First-principles data

| formula | symmetry | functional | result |
|---|---|---|---|
| FeTaO4 | C2/m | DFT-r2SCAN | conventional cell volume 305.5 Å³; number of atoms in the cell 24 |
| tetragonal BaGa2HfO6 | I-42m | DFT-PBEsol | conventional cell volume (20 atoms) 228.9 Å³; volume per atom 11.45 Å³ |
| trigonal Ni3Sn4 | P-3m1 | DFT-PBEsol | conventional cell volume (7 atoms) 129.8 Å³; volume per atom 18.54 Å³ |
| SrBi3 | Pm-3m | r²SCAN+rVV10 | conventional cell volume 126.4 Å³; number of atoms in the cell 4 |
| cubic Ba3Bi4O12 | Im-3m | r²SCAN+rVV10 | conventional cell volume (38 atoms) 620.2 Å³; volume per atom 16.32 Å³ |
| cubic I3PbRb | Pm-3m | DFT-PBE | conventional cell volume (Z = 1) 260.7 Å³ |
| Ti5TaIn2 | I4/mmm | DFT-r2SCAN | conventional cell volume (Z = 2) 292.8 Å³; volume per atom 18.30 Å³ |
| B2 LuZn | Pm-3m | DFT-HSE06 | conventional cell volume (2 atoms) 43.24 Å³ |